According to r2SCAN+rVV10 shifted to the HSE06 gap, TlCs2Br3 (C2/m, #12) has an onset of direct absorption at 1 per μm of 4.74 eV, a computed onset above band gap of 0.16 eV, an onset of direct absorption at 10 per μm of 5.11 eV, a direct absorption at 589 nm of 0.00 per μm and an efficiency of an ideal solar cell 0.5 μm thick by direct absorption of 0.0 %.
At the r2SCAN level, Sc2Ni6C (Fm-3m) shows a permittivity at 633 nm (ε1) of -0.16 and a permittivity at 633 nm (ε2) of 20.